1. Cs3Pr2PmS6 in C2/m, Pm vacancy, in the growth that favours it most: r2SCAN+rVV10 with HSE06 band edges (remark: further charges may be stable) formation energy with Fermi level in mid gap 3.18 eV
2. tetragonal RhFeYGe₂ in I4̄m2: DFT (r2SCAN) shear modulus 48.6 GPa, Young's modulus 129 GPa, Poisson ratio 0.33, density 7.58 g/cm³, hydrostatic bulk modulus 127 GPa, universal anisotropy index 0.11
3. Os₂Hf Laves phase: DFT (r2SCAN) unscreened plasma energy of free electrons 2.99 eV, least unscreened plasma energy over polarisations 2.60 eV, lowest plasmon 11.96 eV, sunlight absorbed by an opaque piece 35 %, daylight through a 10 nm film 14 %, width of hyperbolic range 0.00 eV
4. C20H26MnN4O12S2 in P-1: r2SCAN+rVV10 shifted to the HSE06 gap refractive index at long wavelengths 1.72, electronic permittivity 2.97, refractive index at 589 nm 1.76, birefringence at long wavelengths 0.321, birefringence at 589 nm 0.361, onset of direct absorption at 1 per μm 3.07 eV